DFT results

1. Ge3STe2 [Cm]: optB88-vdW conventional cell volume 327.2 Å³, number of formula units Z 2, volume per atom 27.27 Å³
2. Rb2Pt3O8 [C2/m]: r2SCAN+rVV10 cell volume V 412.6 Å³, number of formula units Z 2